Calculated properties

With DFT-r2SCAN, we obtain for Sr3Ag2 (P4/mbm) a shear modulus G of 11 GPa and an elastic modulus of 29 GPa.

With DFT-r2SCAN, we obtain for Pb₂TeO₅ (C2/c) a shear modulus G of 35.3 GPa, an elastic modulus of 92.4 GPa, a Poisson's coefficient ν of 0.31, a theoretical density of 8.70 g/cm3, a modulus of hydrostatic compression of 78.0 GPa and a universal elastic anisotropy index of 0.91. In experiments on it, the density is 8.806 g/cm³ (ottoite, calculated from X-ray cell).

Calculations on Pd21Ge8 (I41/a) with DFT-r2SCAN yield a shear modulus G of 33 GPa and an elastic modulus of 94 GPa.

Calculations on ZrCu₂Al₅ (I4/mmm) with DFT-r2SCAN yield a shear modulus G of 78.7 GPa, an elastic modulus of 194 GPa, a Poisson's coefficient ν of 0.23, a theoretical density of 4.88 g/cm3, a modulus of hydrostatic compression of 121 GPa and a universal elastic anisotropy index of 0.34.

With r2SCAN+U, we obtain for NiV₃(PO₄)₆ (P1) a shear modulus G of 38.7 GPa, an elastic modulus of 96.2 GPa, a Poisson's coefficient ν of 0.25, a theoretical density of 3.09 g/cm3, a modulus of hydrostatic compression of 62.9 GPa and a universal elastic anisotropy index of 0.75.

With r2SCAN+rVV10, we obtain for Ge₂As₂Te₅ (P3̄m1) a shear modulus G of 29.0 GPa, an elastic modulus of 69.8 GPa, a Poisson's coefficient ν of 0.21, a theoretical density of 6.31 g/cm3, a modulus of hydrostatic compression of 36.4 GPa and a universal elastic anisotropy index of 1.6. When it is measured, the density is 6.3 g/cm³ (trigonal, X-ray density).

With r2SCAN+rVV10, we obtain for CsZr₂Ti₄GaSi₉Te₂ (P4̄m2) a shear modulus G of 75 GPa and an elastic modulus of 178 GPa.

With DFT-r2SCAN, we obtain for Ta4Nb3Ni6 (R-3m) a shear modulus G of 97.1 GPa, an elastic modulus of 254 GPa, a Poisson's coefficient ν of 0.31, a theoretical density of 12.1 g/cm3, a modulus of hydrostatic compression of 223 GPa and a universal elastic anisotropy index of 0.13.

Calculations on YFe₄Al₈ (I4/mmm) with DFT-r2SCAN yield a shear modulus G of 88.7 GPa, an elastic modulus of 213 GPa, a Poisson's coefficient ν of 0.20, a theoretical density of 4.62 g/cm3, a modulus of hydrostatic compression of 118 GPa and a universal elastic anisotropy index of 0.27.

Calculations on Mn₈Co (I4/mmm) with DFT-r2SCAN yield a shear modulus G of 66 GPa and an elastic modulus of 160 GPa.

With r2SCAN+U, we obtain for BaZnMn2F8 (P2/m) a shear modulus G of 17.0 GPa, an elastic modulus of 46.2 GPa, a Poisson's coefficient ν of 0.36, a theoretical density of 4.44 g/cm3, a modulus of hydrostatic compression of 48.2 GPa and a universal elastic anisotropy index of 8.8.

Calculations on Mg₂CoAl₈ (P4/mmm) with DFT-r2SCAN yield a shear modulus G of 55 GPa and an elastic modulus of 137 GPa.